Simulation summary

Crystal, Space group, Method, Remark, Total magnetic moment [μB per formula unit]
Ag2MnO8V3, "R3m, no. 160", DFT-PBE, not the ground state, 8.00
Fe7Mn2Pt3Si8, "P4/mmm, no. 123", DFT-PBE, -, 0.00
Cd4Hf2La3Mg4O24Ta3, "P1, no. 1", HSEsol, -, 0.00
AlGaMn2, "P4/mmm, no. 123", DFT-r2SCAN, other calculations of this phase find no net moment, 5.55
C4Cr2MoSi, "P3m1, no. 156", DFT-r2SCAN, another spin order may be lower, 4.37
CCo2MgRu, "P4/mmm, no. 123", DFT-r2SCAN, other calculations of this phase find no net moment, 2.05
Mn2PbSb, "P-6m2, no. 187", DFT-PBE, other calculations of this phase find no net moment, 6.52
Ga2O3 (gallium oxide), "Pmn21, no. 31", DFT-r2SCAN, -, 0.00
AcRhSr, "R-3m, no. 166", rev-vdW-DF2, -, 0.00
Rh3Th7, "P63mc, no. 186", r2SCAN+rVV10, -, 0.00
BiMnO3, C2/c, r2SCAN+U, -, 4.0
IrNi3Se8, "P-3m1, no. 164", r2SCAN+rVV10, -, 0.00
Ba2MnO2S4Sr, "I4/mmm, no. 139", DFT-PBEsol, another spin order may be lower, 1.03
O4Sn3Sr, "P-62c, no. 190", DFT-HSE06, -, 0.00
C2SiTa3, "P63/mmc, no. 194", DFT-r2SCAN, -, 0.00
BBeFe, "Cmcm, no. 63", DFT-r2SCAN, -, 0.00
wurtzite MgSe, P63mc, r2SCANh, -, 0.00
Au3Mg, "I4/mmm, no. 139", DFT-r2SCAN, -, 0.00
CsRb3Te2, P21/m, DFT-r2SCAN, -, 0.00
Ag3Co3CuNi, "P-4m2, no. 115", DFT-PBEsol, another spin order may be lower, 5.43
MgSTeZn, "R3m, no. 160", r2SCAN+rVV10, -, 0.00
CuLi6Si2, "R-3m, no. 166", DFT-r2SCAN, -, 0.00
CoGa2Y5, "Pbam, no. 55", DFT-r2SCAN, -, 0.00
Ru2SiTi2, "P3m1, no. 156", DFT-r2SCAN, -, 0.00
AuCl (gold(I) chloride), "P42/ncm, no. 138", r2SCAN+D4, -, 0.00
FeIn2Li2O5, "Cm, no. 8", r2SCAN+U, the magnetic order is undecided, 0.00
RbNa2Ag3As2, R-3m, r2SCAN+rVV10, -, 0.00
Ga2SSe, "P-3m1, no. 164", r2SCAN+rVV10, -, 0.00
scheelite erbium orthovanadate, -, DFT-r2SCAN, 4f moments left out, 0.00
Gd2GeNi2Si5, "Amm2, no. 38", DFT-PBEsol, another spin order may be lower, 13.78
hexagonal holmium manganite, "P63cm, no. 185", LAK, 4f moments left out, 1.33
Fe35Ga2Al7Si26, R-3, DFT-r2SCAN, -, 0.00